HSE predicts that phosphorus on the zirconium site in amorphous O66.67Zr33.33 (site-averaged) (remark: this method failed its lab check; a learned potential made the glass) has a (+1/0) thermodynamic transition level above the valence band edge of 4.58 eV, a donor ionization energy (+1/0) of 0.63 eV, an acceptor ionization energy (0/-1) of 3.03 eV, a (0/-1) thermodynamic transition level below the conduction band edge of 2.17 eV, a (+1/-1) thermodynamic transition level above the valence band edge of 3.81 eV and a (+1/-1) thermodynamic transition level below the conduction band edge of 1.40 eV.

r2SCAN+rVV10 with HSE06 band edges predicts that interstitial O in Tl2TeO3 [P21/c] (remark: further charges may be stable) has a (+2/0) thermodynamic transition level above the valence band edge of 0.78 eV, a (+2/0) thermodynamic transition level below the conduction band edge of 2.32 eV, a (-1/-2) thermodynamic transition level above the valence band edge of 1.72 eV and a (-1/-2) thermodynamic transition level below the conduction band edge of 1.38 eV.